First-principles data

* tetragonal Ti2NbMn (P4/mmm, No. 123): r2SCAN meta-GGA wavelength at the reflectance minimum 580 nm, reflectance R(λ_dip) 56 %
* monoclinic YScO2Te (P2_1/m, No. 11): r2SCAN meta-GGA Froehlich coupling parameter of the electron polaron 1.71, e⁻ polaron binding energy 76 meV, e⁻ polaron eff. mass 1.0 m_e, Fröhlich coupling constant α for holes 1.72, binding energy of the hole polaron 78 meV, h⁺ polaron eff. mass 0.93 m_e
* monoclinic Mg13TeS12 (C2/m, No. 12): an optimally tuned hybrid (PBE-based) tuned amount of Fock exchange in the short range 38.2 %, spread of the Wannier function used for tuning 2.88 Å²
* tetragonal AgInSiSe4 (I-4, No. 82): DFT (PBEsol) (remark: doubtful) average electronic part of the relative permittivity 8.699, n∞ (orientational average) 2.950
* tetragonal Al2MoO6 (P4_2/mnm, No. 136), (110)-oriented surface, terminated by O (out of 3 O) over 2 O (out of 3 O) and Al4Mo2O6: r2SCAN meta-GGA O surface-atom displacement along the outward normal, referenced to the slab center 0.11 angstrom
* hexagonal NbMoB4 (P6/mmm, No. 191), 2 + 2 superlattice: r2SCAN meta-GGA mass per unit volume 7.150 g/cm3, mean nearest-neighbour (NN) spacing 1.988 angstrom, a-axis lattice constant 3.072 angstrom, lattice parameter c 13.19 angstrom, mean Mo–neighbor distance (12 nearest neighbors) 2.411 angstrom, mean Nb–neighbor distance (12 nearest neighbors) 2.432 angstrom
* tetragonal Sr2YPd4Sb3 (P-4m2, No. 115): r2SCAN meta-GGA number of 5p electrons per antimony atom in filled states 3.9, band center ε_5p − EF of occupied Sb states -3.17 eV
* orthorhombic CrGa2Sb2 (Ibam, No. 72): r2SCAN meta-GGA absolute value of eQV_zz/h at the gallium nucleus 23.5 MHz, highest NQR transition frequency for Ga 11.7 MHz, Vzz(Sb) 8.91 ×10²¹ V/m², Sb quadrupolar asymmetry parameter ηQ 0.06, absolute value of eQV_zz/h at the antimony nucleus 117 MHz, highest NQR transition frequency for Sb 35.1 MHz